First-principles data

r²SCAN+SOC predicts that free holes in InMoO₄F [No. 12] (remark: The holes are so heavy that they may hop rather than move in bands, which the calculation assumes) has a highest power factor over relaxation time (300 K) of 14 ×10¹⁰ W/(m K² s), a highest power factor over relaxation time (600 K) of 18 ×10¹⁰ W/(m K² s) and a highest power factor over relaxation time (900 K) of 17 ×10¹⁰ W/(m K² s).

r²SCAN+SOC gives electron carriers in Ag₂SnTe₂S [No. 36] (remark: The undoped crystal's own electrons and holes change the coefficient by 10 μV/K or more up to 10¹⁸ per cm³ at 300 K, up to 10¹⁹ at 600 K and up to 10¹⁹ at 900 K, and the second set's often at heavier doping and lower temperature too. Those values hang on the gap, and on giving electrons and holes the same relaxation time. r2SCAN usually makes a gap too narrow. HSE06 gives these bands a gap of 0.52 eV) a highest power factor over relaxation time (with a coefficient of at least 100 microvolt per K, 300 K) of 1.0 ×10¹⁰ W/(m K² s) and a highest power factor over relaxation time (with a coefficient of at least 100 microvolt per K, 600 K) of 13 ×10¹⁰ W/(m K² s).

HSE06+SOC gives free holes in Ga₂GeO₅ [No. 58] (remark: The holes are so heavy that they may hop rather than move in bands, which the calculation assumes) a highest power factor over relaxation time (300 K) of 11 ×10¹⁰ W/(m K² s), a highest power factor over relaxation time (600 K) of 12 ×10¹⁰ W/(m K² s) and a highest power factor over relaxation time (900 K) of 14 ×10¹⁰ W/(m K² s).

r²SCAN+SOC gives electrons in ScPtBi [F-43m] (remark: The undoped crystal's own electrons and holes change the coefficient by 10 μV/K or more up to 10¹⁹ per cm³ at 300 K, up to 10²⁰ at 600 K and up to 10²⁰ at 900 K, and the second set's often at heavier doping and lower temperature too. Those values hang on the gap, and on giving electrons and holes the same relaxation time. HSE06 gives these bands no gap) a highest power factor over relaxation time (300 K) of 9.8 ×10¹⁰ W/(m K² s), a highest power factor over relaxation time (600 K) of 35 ×10¹⁰ W/(m K² s) and a highest power factor over relaxation time (900 K) of 65 ×10¹⁰ W/(m K² s).

r²SCAN+SOC predicts that electrons in La2Zr2O7 [Cmc21] has a highest power factor over relaxation time (300 K) of 6.8 ×10¹⁰ W/(m K² s), a highest power factor over relaxation time (600 K) of 12 ×10¹⁰ W/(m K² s) and a highest power factor over relaxation time (900 K) of 15 ×10¹⁰ W/(m K² s).

r²SCAN+SOC gives electrons in RbIn3Cr2O8(OH)6 [R-3m] (remark: The electrons are so heavy that they may hop rather than move in bands, which the calculation assumes) a highest power factor over relaxation time (300 K) of 9.8 ×10¹⁰ W/(m K² s), a highest power factor over relaxation time (600 K) of 9.6 ×10¹⁰ W/(m K² s) and a highest power factor over relaxation time (900 K) of 8.1 ×10¹⁰ W/(m K² s).

HSE06+SOC predicts that electron carriers in AgSeF₅ [No. 9] has a highest power factor over relaxation time (300 K) of 9.5 ×10¹⁰ W/(m K² s), a highest power factor over relaxation time (600 K) of 20 ×10¹⁰ W/(m K² s) and a highest power factor over relaxation time (900 K) of 26 ×10¹⁰ W/(m K² s).

r²SCAN+SOC predicts that electrons in Pm2O3 [P-3m1] has a highest power factor over relaxation time (with a coefficient of at least 100 microvolt per K, 600 K) of 21 ×10¹⁰ W/(m K² s).

r²SCAN+SOC predicts that electron carriers in Y₂Mo₃O₁₂ [No. 32] has a highest power factor over relaxation time (300 K) of 4.6 ×10¹⁰ W/(m K² s), a highest power factor over relaxation time (600 K) of 6.5 ×10¹⁰ W/(m K² s) and a highest power factor over relaxation time (900 K) of 6.6 ×10¹⁰ W/(m K² s).

r²SCAN+SOC gives electron carriers in pyrite PtP₂ (remark: The undoped crystal's own electrons and holes change the coefficient by 10 μV/K or more up to 10¹⁸ per cm³ at 900 K, and the second set's often at heavier doping and lower temperature too. Those values hang on the gap, and on giving electrons and holes the same relaxation time. r2SCAN usually makes a gap too narrow. HSE06 gives these bands a gap of 1.69 eV) a highest power factor over relaxation time (300 K) of 24 ×10¹⁰ W/(m K² s), a highest power factor over relaxation time (600 K) of 64 ×10¹⁰ W/(m K² s) and a highest power factor over relaxation time (900 K) of 100 ×10¹⁰ W/(m K² s).

HSE06+SOC predicts that free holes in NaAlH₄ [No. 88] has a highest power factor over relaxation time (300 K) of 28 ×10¹⁰ W/(m K² s), a highest power factor over relaxation time (600 K) of 48 ×10¹⁰ W/(m K² s) and a highest power factor over relaxation time (900 K) of 59 ×10¹⁰ W/(m K² s).

HSE06+SOC predicts that free holes in CaHgO₂ [No. 166] has a highest power factor over relaxation time (300 K) of 11 ×10¹⁰ W/(m K² s), a highest power factor over relaxation time (600 K) of 33 ×10¹⁰ W/(m K² s) and a highest power factor over relaxation time (900 K) of 54 ×10¹⁰ W/(m K² s).

HSE06+SOC gives holes in BaSi7N10 [Pc] a highest power factor over relaxation time (300 K) of 11 ×10¹⁰ W/(m K² s), a highest power factor over relaxation time (600 K) of 18 ×10¹⁰ W/(m K² s) and a highest power factor over relaxation time (900 K) of 20 ×10¹⁰ W/(m K² s).

r²SCAN+SOC predicts that electron carriers in SrHI [No. 129] has a highest power factor over relaxation time (300 K) of 9.1 ×10¹⁰ W/(m K² s), a highest power factor over relaxation time (600 K) of 29 ×10¹⁰ W/(m K² s) and a highest power factor over relaxation time (900 K) of 58 ×10¹⁰ W/(m K² s).

r²SCAN+SOC predicts that electron carriers in Sr₂Mg₂P₃ [No. 12] (remark: The undoped crystal's own electrons and holes change the coefficient by 10 μV/K or more up to 10¹⁹ per cm³ at 900 K, and the second set's often at heavier doping and lower temperature too. Those values hang on the gap, and on giving electrons and holes the same relaxation time. r2SCAN usually makes a gap too narrow. HSE06 gives these bands a gap of 1.10 eV) has a highest power factor over relaxation time (300 K) of 6.4 ×10¹⁰ W/(m K² s), a highest power factor over relaxation time (600 K) of 14 ×10¹⁰ W/(m K² s) and a highest power factor over relaxation time (900 K) of 19 ×10¹⁰ W/(m K² s).

HSE06+SOC gives electron carriers in Ca₂PtSnO₆ [No. 14] a highest power factor over relaxation time (300 K) of 13 ×10¹⁰ W/(m K² s), a highest power factor over relaxation time (600 K) of 35 ×10¹⁰ W/(m K² s) and a highest power factor over relaxation time (900 K) of 56 ×10¹⁰ W/(m K² s).

HSE06+SOC predicts that holes in β-RuP4 [P-1] has a highest power factor over relaxation time (300 K) of 22 ×10¹⁰ W/(m K² s), a highest power factor over relaxation time (600 K) of 42 ×10¹⁰ W/(m K² s) and a highest power factor over relaxation time (900 K) of 54 ×10¹⁰ W/(m K² s).

r²SCAN+SOC predicts that free holes in KPb₂Br₅ [No. 140] has a highest power factor over relaxation time (300 K) of 18 ×10¹⁰ W/(m K² s), a highest power factor over relaxation time (600 K) of 28 ×10¹⁰ W/(m K² s) and a highest power factor over relaxation time (900 K) of 30 ×10¹⁰ W/(m K² s).

HSE06+SOC predicts that electron carriers in BaLaAgSe₃ [No. 63] has a highest power factor over relaxation time (300 K) of 3.8 ×10¹⁰ W/(m K² s), a highest power factor over relaxation time (600 K) of 11 ×10¹⁰ W/(m K² s) and a highest power factor over relaxation time (900 K) of 19 ×10¹⁰ W/(m K² s).

HSE06+SOC predicts that electrons in CdIn2SnAs4 [I-42m] has a highest power factor over relaxation time (300 K) of 0.58 ×10¹⁰ W/(m K² s), a highest power factor over relaxation time (600 K) of 1.7 ×10¹⁰ W/(m K² s) and a highest power factor over relaxation time (900 K) of 3.3 ×10¹⁰ W/(m K² s).

r²SCAN+SOC gives free holes in Sr₂Mg₃H₁₀ [No. 12] a highest power factor over relaxation time (300 K) of 11 ×10¹⁰ W/(m K² s), a highest power factor over relaxation time (600 K) of 23 ×10¹⁰ W/(m K² s) and a highest power factor over relaxation time (900 K) of 32 ×10¹⁰ W/(m K² s).

HSE06+SOC gives free holes in ZrTi₂Ni₄As₄ [No. 6] a highest power factor over relaxation time (300 K) of 1.3 ×10¹⁰ W/(m K² s), a highest power factor over relaxation time (600 K) of 3.1 ×10¹⁰ W/(m K² s) and a highest power factor over relaxation time (900 K) of 3.0 ×10¹⁰ W/(m K² s).

r²SCAN+SOC predicts that free holes in Ba₃TiS₅ [No. 140] has a highest power factor over relaxation time (300 K) of 9.9 ×10¹⁰ W/(m K² s), a highest power factor over relaxation time (600 K) of 24 ×10¹⁰ W/(m K² s) and a highest power factor over relaxation time (900 K) of 31 ×10¹⁰ W/(m K² s).

r²SCAN+SOC predicts that electron carriers in Ba₃Nb₂O₂(PO₄)₄ [No. 2] (remark: The electrons are so heavy that they may hop rather than move in bands, which the calculation assumes) has a highest power factor over relaxation time (300 K) of 5.9 ×10¹⁰ W/(m K² s), a highest power factor over relaxation time (600 K) of 4.5 ×10¹⁰ W/(m K² s) and a highest power factor over relaxation time (900 K) of 3.3 ×10¹⁰ W/(m K² s).

r²SCAN+SOC predicts that electron carriers in Ca₃Al₂As₄ [No. 15] has a highest power factor over relaxation time (300 K) of 15 ×10¹⁰ W/(m K² s), a highest power factor over relaxation time (600 K) of 33 ×10¹⁰ W/(m K² s) and a highest power factor over relaxation time (900 K) of 45 ×10¹⁰ W/(m K² s).

HSE06+SOC predicts that electron carriers in LiCaGaN₂ [No. 14] has a highest power factor over relaxation time (300 K) of 10 ×10¹⁰ W/(m K² s), a highest power factor over relaxation time (600 K) of 32 ×10¹⁰ W/(m K² s) and a highest power factor over relaxation time (900 K) of 54 ×10¹⁰ W/(m K² s).

r²SCAN+SOC gives free holes in Ba₄O₃ [No. 215] (remark: The undoped crystal's own electrons and holes change the coefficient by 10 μV/K or more up to 10¹⁸ per cm³ at 300 K, up to 10¹⁹ at 600 K and up to 10²⁰ at 900 K, and the second set's often at heavier doping and lower temperature too. Those values, of which some even have their sign reversed, hang on the gap, and on giving electrons and holes the same relaxation time. r2SCAN usually makes a gap too narrow. HSE06 gives these bands a gap of 0.46 eV) a highest power factor over relaxation time (300 K) of 16 ×10¹⁰ W/(m K² s), a highest power factor over relaxation time (600 K) of 42 ×10¹⁰ W/(m K² s) and a highest power factor over relaxation time (900 K) of 58 ×10¹⁰ W/(m K² s).

HSE06+SOC gives free holes in Cs₂P₃ [No. 69] a highest power factor over relaxation time (300 K) of 4.1 ×10¹⁰ W/(m K² s), a highest power factor over relaxation time (600 K) of 12 ×10¹⁰ W/(m K² s) and a highest power factor over relaxation time (900 K) of 19 ×10¹⁰ W/(m K² s).

r²SCAN+SOC predicts that free holes in ScPt₂Si [No. 63] (remark: The undoped crystal's own electrons and holes change the coefficient by 10 μV/K or more up to 10²¹ per cm³ at 300 K, up to 10²¹ at 600 K and up to 10²¹ at 900 K, and the second set's often at heavier doping and lower temperature too. Those values hang on the overlap, and on giving electrons and holes the same relaxation time) has a highest power factor over relaxation time (300 K) of 0.37 ×10¹⁰ W/(m K² s), a highest power factor over relaxation time (600 K) of 0.90 ×10¹⁰ W/(m K² s) and a highest power factor over relaxation time (900 K) of 1.3 ×10¹⁰ W/(m K² s).

HSE06+SOC predicts that free holes in CrN₂ [No. 187] has a highest power factor over relaxation time (with a coefficient of at least 100 microvolt per K, 300 K) of 4.2 ×10¹⁰ W/(m K² s) and a highest power factor over relaxation time (with a coefficient of at least 100 microvolt per K, 900 K) of 28 ×10¹⁰ W/(m K² s).

r²SCAN+SOC gives free holes in BaCaAs₂ [No. 187] (remark: The undoped crystal's own electrons and holes change the coefficient by 10 μV/K or more up to 10¹⁸ per cm³ at 300 K, up to 10¹⁹ at 600 K and up to 10²⁰ at 900 K, and the second set's often at heavier doping and lower temperature too. Those values, of which some even have their sign reversed, hang on the gap, and on giving electrons and holes the same relaxation time. r2SCAN usually makes a gap too narrow. HSE06 gives these bands a gap of 0.44 eV) a highest power factor over relaxation time (300 K) of 4.1 ×10¹⁰ W/(m K² s), a highest power factor over relaxation time (600 K) of 15 ×10¹⁰ W/(m K² s) and a highest power factor over relaxation time (900 K) of 30 ×10¹⁰ W/(m K² s).

r²SCAN+SOC predicts that free holes in Sr₆P₃N [No. 148] (remark: The undoped crystal's own electrons and holes change the coefficient by 10 μV/K or more up to 10¹⁸ per cm³ at 900 K, and the second set's often at heavier doping and lower temperature too. Those values hang on the gap, and on giving electrons and holes the same relaxation time. r2SCAN usually makes a gap too narrow; The holes are so heavy that they may hop rather than move in bands, which the calculation assumes) has a highest power factor over relaxation time (300 K) of 3.7 ×10¹⁰ W/(m K² s) and a highest power factor over relaxation time (600 K) of 3.3 ×10¹⁰ W/(m K² s).